When the Lu-Ru-Al compound Lu2RuAl3 (P63/mmc) is calculated with r2SCAN, the total magnetic moment per formula unit is 0.00 μB.